formula, space group, method, optical reflectivity R at 450 nm [%], optical reflectivity R at 550 nm [%], optical reflectivity R at 633 nm [%], optical reflectivity R at 650 nm [%]
gamma-Ag5Zn8, -, r2SCAN, 74, 73, 72, 72
Rh4PdPt4, I4/mmm, r2SCAN, 72, 77, 78, 78
Ti2Ni, Fd-3m, r2SCAN, 57, 53, 52, 53
Zr8C2N3, C2/m, r2SCAN, 43, 42, 48, 49
ScMg5, C2/m, r2SCAN, 74, 75, 73, 73
V2CoNiIr2Al2, P-4m2, r2SCAN, 55, 47, 46, 46
V2WRu, P4/mmm, r2SCAN, 60, 62, 65, 65
Y4RuIr3, P4/mmm, r2SCAN, 34, 47, 59, 61
TmCu4Ag, F-43m, r2SCAN, 54, 63, 56, 54
CuPd2PtO6, Cmmm, r2SCAN+U, 46, 43, 38, 37
SrCaRh2In4, Amm2, r2SCAN, 46, 47, 56, 58
UTc2Cu, P4/mmm, r2SCAN, 62, 64, 64, 65